Computed values

Within PET-MAD-S 1.6 (machine-learned potential), SnO<sub>2</sub> (tin(IV) oxide) in P6<sub>2</sub>22, No. 180 is found to have a unit cell volume of 202.6 Å³ and a number of atoms in the cell of 9.
Ba<sub>3</sub>Cu<sub>2</sub>AgO<sub>6</sub> in C2/m, No. 12 was studied in r2SCAN+rVV10, where its unit cell volume equals 370.4 Å³ and its number of atoms in the cell equals 24.
Yb<sub>4</sub>Se<sub>3</sub>S in Pm-3m, No. 221 was studied in PET-OMat-S (machine-learned potential), where its volume of the unit cell equals 174.9 Å³, its number of atoms in the cell equals 8 and its volume per atom equals 21.86 Å³.
Within PET-OMat-S (machine-learned potential), Ca<sub>2</sub>SeTe in P4/mmm, No. 123 is found to have a unit cell volume of 119.2 Å³ and a number of formula units Z of 1.
LiFeGa<sub>4</sub>O<sub>8</sub> in P2/m, No. 10 was studied in r2SCAN+U, where its conventional cell volume (56 atoms) equals 572.9 Å³.
VNi<sub>3</sub>P<sub>3</sub> in Cm, No. 8 was studied in r2SCAN+rVV10, where its unit-cell volume (Z = 12) equals 1014 Å³.
Within r2SCAN+rVV10, AgMo<sub>6</sub>Te<sub>6</sub> in C2/m, No. 12 is found to have a unit cell volume of 652.1 Å³ and a number of formula units Z of 2.
Within TPSS, Hf<sub>2</sub>ZrSnO<sub>8</sub> in P-42m, No. 111 is found to have a unit-cell volume of 133.9 Å³ and a number of atoms in the cell of 12.
Ru7Pt in P4/mmm was studied in r²SCAN, where its unit cell volume (8 atoms) equals 110.3 Å³ and its volume per atom equals 13.78 Å³.
Within GGA-PBE, PbSrCrBiSe<sub>6</sub> in F-43m, No. 216 is found to have a cell volume of 1142 Å³, a number of atoms in the cell of 40 and a volume per atom of 28.55 Å³.
Nb<sub>3</sub>V<sub>2</sub>Ge<sub>3</sub>C in P6<sub>3</sub>/mcm, No. 193 was studied in r2SCAN+rVV10, where its unit cell volume equals 254.7 Å³, its number of atoms in the cell equals 18 and its volume per atom equals 14.15 Å³.
CsSiH<sub>2</sub> in C2, No. 5 was studied in PET-OMAD-S (machine-learned potential), where its volume of the unit cell equals 416.3 Å³, its number of atoms in the cell equals 16 and its volume per atom equals 26.02 Å³.